Q: What does r2SCAN give for HfTi2Se4 [C2/m]?
A: The stiffness matrix element C44 is 47.1 GPa, the stiffness matrix element C55 is 39.8 GPa, the stiffness matrix element C66 is 49.4 GPa, the stiffness matrix element C15 is -1.7 GPa, the stiffness matrix element C25 is 13.2 GPa and the stiffness matrix element C35 is 17.1 GPa.

Q: What does r2SCAN give for YAuAl [Pnma]?
A: The stiffness matrix element C44 is 71.6 GPa, the stiffness matrix element C55 is 44.2 GPa and the stiffness matrix element C66 is 46.3 GPa.

Q: What does r2SCAN give for Sr3Mg4Ag4 [Immm]?
A: The stiffness matrix element C11 is 53.3 GPa, the stiffness matrix element C12 is 38.6 GPa, the stiffness matrix element C13 is 25.1 GPa, the stiffness matrix element C22 is 56.3 GPa, the stiffness matrix element C23 is 19.8 GPa and the stiffness matrix element C33 is 65.3 GPa.

Q: What does r2SCAN+rVV10 give for ordered PtTe0.5Se1.5 [C2/m]?
A: The stiffness matrix element C44 is 29.3 GPa, the stiffness matrix element C55 is 32.4 GPa, the stiffness matrix element C66 is 25.2 GPa, the stiffness matrix element C15 is -22.2 GPa, the stiffness matrix element C25 is -15.2 GPa and the stiffness matrix element C35 is -31.0 GPa.

Q: What does r2SCAN+rVV10 give for Sr3Ga2P4 [Pnnm]?
A: The stiffness matrix element C44 is 54.8 GPa, the stiffness matrix element C55 is 38.2 GPa and the stiffness matrix element C66 is 31.3 GPa.

Task: estimate the r2SCAN+U result for Fe2Sc2O7 [Fd-3m].
Answer: stiffness matrix element C11 362 GPa, stiffness matrix element C12 126 GPa and stiffness matrix element C44 50.6 GPa

Task: estimate the r2SCAN result for Ca4DyO(BO3)3 [Cm].
Answer: stiffness matrix element C46 5.1 GPa

Task: estimate the r2SCAN+rVV10 result for LaAuBi [R-3m].
Answer: stiffness matrix element C11 93.0 GPa, stiffness matrix element C12 57.7 GPa, stiffness matrix element C13 51.4 GPa, stiffness matrix element C33 94.0 GPa, stiffness matrix element C44 29.8 GPa and stiffness matrix element C14 -6.8 GPa

Task: estimate the r2SCAN result for BaZn3ScGaO7 [P63mc].
Answer: stiffness matrix element C11 199 GPa, stiffness matrix element C12 134 GPa, stiffness matrix element C13 90.7 GPa, stiffness matrix element C33 219 GPa and stiffness matrix element C44 45.7 GPa

Task: estimate the r2SCAN+U+rVV10 result for Bi2NiF8 [C2/m].
Answer: stiffness matrix element C11 122 GPa, stiffness matrix element C12 65.5 GPa, stiffness matrix element C13 67.4 GPa, stiffness matrix element C22 187 GPa, stiffness matrix element C23 76.4 GPa and stiffness matrix element C33 57.8 GPa

Task: estimate the r2SCAN result for Ba4CaCu2O6(CO3) [Amm2].
Answer: stiffness matrix element C11 158 GPa, stiffness matrix element C12 42.6 GPa, stiffness matrix element C13 39.0 GPa, stiffness matrix element C22 179 GPa, stiffness matrix element C23 40.5 GPa and stiffness matrix element C33 155 GPa

Task: estimate the r2SCAN+U result for WO(AsO4) [C2/c].
Answer: stiffness matrix element C44 43.8 GPa, stiffness matrix element C55 126 GPa, stiffness matrix element C66 35.2 GPa, stiffness matrix element C15 48.6 GPa, stiffness matrix element C25 2.7 GPa and stiffness matrix element C35 -67.1 GPa